Calculated properties

Within optPBE-vdW, rhombohedral ZnHg3Se2Te2 in R3m, #160 is found to have a lowest zone-center optical phonon frequency (negative if imaginary) of 16.28 cm⁻¹. monoclinic KTbP2O7·2H2O in P21/c, #14 was studied in r2SCAN, where its zz component of the K electric-field-gradient tensor in its principal axis system equals -2.82 ×10²¹ V/m², its EFG asymmetry (K) equals 0.27, its magnitude of the K quadrupole coupling constant equals 4.12 MHz and its position of the highest-frequency peak in the potassium NQR spectrum equals 2.08 MHz. SrMg4Ag2 in P42/mnm was studied in r2SCAN (remark: metallic, and in good metals electrons carry most of the heat), where its ratio of bulk modulus to shear modulus equals 2.16, its v_l equals 4.21 km s⁻¹, its shear wave velocity equals 2.25 km s⁻¹, its average sound velocity equals 2.51 km s⁻¹, its Debye characteristic temperature equals 260 K and its lower limit of lattice thermal conductivity equals 0.59 W/mK. Within r2SCAN+rVV10, monoclinic TaCrSe5 in P21/m, #11 is found to have a magnetic moment on the chromium atom of 2.82 μ_B and a magnetic moment on the tantalum atom of 0.04 μ_B. Within r2SCAN with HSE06 band edges, Al substituting for Mg (Al_Mg) in orthorhombic ZnCd2MgO4 in Imma, #74 (at the chemical potential limit most favorable to the defect) (remark: further charges may be stable) is found to have an energy of formation for net charge +1 with the electron chemical potential at the VBM of -1.42 eV and an energy of formation for net charge 0 with the electron chemical potential at the VBM of 0.49 eV. tetragonal Ni4YLaAs4 in P4/mmm, #123 was studied in r2SCAN, where its heat of formation equals -0.86 eV atom⁻¹. skutterudite Ru4PrP12 was studied in vdW-DF-cx, where its modulus of elasticity in shear (isotropic) equals 104 GPa, its E (polycrystalline average) equals 261 GPa, its ν (polycrystalline) equals 0.251, its C11 equals 313 GPa, its C12 equals 105 GPa and its C13 equals 105 GPa. Within r2SCAN, orthorhombic WZn2CaN4 in Pmn21, #31 is found to have an upper limit of the phonon spectrum of 914 cm⁻¹, a frequency of the uppermost LO branch as q → 0 of 914 cm⁻¹, an average phonon frequency of 359 cm⁻¹, a Debye temperature from the mean phonon frequency of 689 K, a maximum phonon gap width Δω_max of 157 cm⁻¹ and a zero-point vibrational energy (ZPVE) of 66.8 meV per atom. Within r2SCAN+rVV10, rhombohedral Sc3BiTe6 in R3m, #160 is found to have a mean atomic volume of 31.3 Å3/atom. Within r2SCAN+rVV10, AgSbTe in P21/m is found to have a magnetic moment of 0.00 Bohr magnetons per atom. rhombohedral BaLi4Sb2 in R-3m, #166 was studied in HSE06 (remark: without LO-TO splitting), where its ω_max(Γ) equals 370 cm⁻¹. Within PBEsol, the (001) surface of Ca2Ag3In2 in C2/m (19.6 Å film) is found to have a vacuum work function of 4.01 eV.